formula	space group	case	functional	result
hexagonal ZrCoAs	P6_3mc	-	r²SCAN	mean atomic volume 15.6 Å3/atom
delafossite silver indium oxide	-	4 GPa	PBEsol	C33 359.2 GPa; C44 6.92 GPa; Poisson's ratio from the Hill-averaged bulk and shear moduli 0.406
hexagonal Ni3Cu3Sn2	P-6m2	-	PBE	DOS within ~0.4 eV of EF 0.567 states/eV per atom
monoclinic Ti2Si3C5	Cm	N substituting for C (site 1 of 5), 1 in every 15 substituted	PBE	calculated largest gap near EF 1.164 eV; calculated energy gap between occupied and unoccupied states 0.000 eV
SrMg2N2	P-3m1	+1.6% biaxial strain in the (0001) plane, other dimensions held	r²SCAN	effective mass of electrons 0.22 m0
hexagonal KMo3Se3	P6_3/m	-	HSE06	formation enthalpy -0.83 eV per atom
orthorhombic Sr2Rh5B4(021) surface	Fmmm	-	r²SCAN	surface energy σ 1.67 J/m^2
monoclinic SrLaFe2O6	Cm	-	r2SCAN+U	mean atomic volume 11.8 Å3/atom